Calculations on Ni2Al3 (space group I4/mmm) with MACE-MPA-0 (machine-learned potential) yield a unit cell volume (Z = 2) of 126.6 Å³. With PBEsol+U, we obtain for HgCd7S6Se2 (space group P3m1) a unit cell volume of 411.6 Å³ and a number of atoms in the cell of 16. Calculations on BiAgSr (space group Cmc21, orthorhombic) with DFT-PBEsol yield a unit cell volume (12 atoms) of 338.7 Å³ and a volume per atom of 28.22 Å³. Calculations on GaAlP2 (space group P-4m2) with revPBE yield a unit cell volume of 85.79 Å³ and a number of atoms in the cell of 4. With DFT (LDA), we obtain for MoWSe4 (space group P-6m2, hexagonal) a unit cell volume (6 atoms) of 117.4 Å³. Calculations on AlCo2Si2 (space group P-3m1, trigonal) with r²SCAN+rVV10 yield a unit cell volume of 59.85 Å³ and a number of formula units Z of 1. With DFT-r2SCAN, we obtain for Sc4AsP3S8Se8 (space group C2, monoclinic) a unit cell volume of 1221 Å³ and a number of atoms in the cell of 48. Calculations on Ta2AlLaO8 (space group P2/m, monoclinic) with DFT-r2SCAN yield a unit cell volume (12 atoms) of 147.7 Å³ and a volume per atom of 12.31 Å³. Calculations on InGa2P2As (space group Imm2) with MACE-MPA-0 (machine-learned potential) yield a unit cell volume of 283.6 Å³, a number of atoms in the cell of 12 and a volume per atom of 23.63 Å³. With SCAN, we obtain for Al2GaP2As (space group I-4m2, tetragonal) a unit cell volume (12 atoms) of 253.3 Å³. Calculations on Ti4CO2 (space group Cmmm, orthorhombic) with r²SCAN+rVV10 yield a unit cell volume of 151.6 Å³ and a number of atoms in the cell of 14. Calculations on AlBNAs (space group R3m, rhombohedral) with DFT-PBEsol yield a unit cell volume (hexagonal axes) of 148.6 Å³ and a number of atoms in the cell of 12. Calculations on Sn4Pd3TiLa2 (space group P-4m2, tetragonal) with DFT-r2SCAN yield a unit cell volume (Z = 1) of 231.0 Å³. With AM05, we obtain for ZrCu2S3 (space group C2/m, monoclinic) a unit cell volume of 439.7 Å³, a number of atoms in the cell of 24 and a volume per atom of 18.32 Å³. Calculations on CrFeCoSi (space group F-43m) with DFT-PBE (remark: doubtful) yield a unit cell volume of 181.0 Å³, a number of atoms in the cell of 16 and a volume per atom of 11.31 Å³. With DFT-r2SCAN, we obtain for SrGe4O9 (space group P321, trigonal) a unit cell volume (42 atoms) of 534.7 Å³. With DFT-PBEsol, we obtain for SnNiZr4 (space group I422, tetragonal) a unit cell volume of 240.8 Å³ and a number of formula units Z of 2. With DFT-PBE, we obtain for SnSiO4 (space group P63, hexagonal) a unit cell volume of 230.6 Å³ and a number of atoms in the cell of 12. Calculations on C20H24CuN2O4 (space group P-1) with r²SCAN+rVV10 yield a unit cell volume (Z = 1) of 427.4 Å³. With PBE0, we obtain for Y2ZrO5 (space group P21/c) a unit cell volume of 426.6 Å³, a number of atoms in the cell of 32 and a volume per atom of 13.33 Å³. With r²SCAN+D3(BJ), we obtain for SiS2 (space group P42/nmc) a unit cell volume of 124.2 Å³, a number of atoms in the cell of 6 and a volume per atom of 20.70 Å³. Calculations on Zn3CdSe3Te (space group R3m, rhombohedral) with PBEsol+U yield a unit cell volume (hexagonal axes, 24 atoms) of 588.6 Å³. Calculations on CuGeSe2 (space group R-3m, rhombohedral) with PET-OMAD-S (machine-learned potential) yield a unit cell volume (hexagonal axes) of 440.9 Å³ and a number of formula units Z of 6. With DFT-r2SCAN, we obtain for WSiAs (space group P4/nmm, tetragonal) a unit cell volume (6 atoms) of 92.79 Å³.